First-principles data

According to DFT-r2SCAN, In₂La₃ (Immm, No. 71) (biaxial ε_∥ = -2.4%, (010) plane) has a volume per atom of 31 Å³ per atom.